DFT results

compound; space group; method; remark; energy of mixing ΔE_mix (reference states: KBaP and KBaAs, both in space group F-43m) [meV per atom]
K₄Ba₄AsP₃; P-43m; DFT-HSE06; doubtful: it includes the strain energy of another functional's geometry; 1.059